[DFT-r2SCAN] Be₄NaAs₃ in R3̄m: unit cell volume (hexagonal axes, Z = 3) = 384.2 Å³, volume per atom = 16.01 Å³
[DFT-HSE06] SnIn₂Se in I4̄2d: volume of the unit cell = 530.2 Å³, number of atoms in the cell = 16
[PET-MAD-S 1.6+D3(BJ) (machine-learned potential)] Na3PS4 in I-42m: volume of the unit cell = 399.0 Å³, number of formula units Z = 2
[DFT-r2SCAN] Zn₂Ru₃Ge in P2/m: volume of the unit cell = 80.63 Å³, number of formula units Z = 1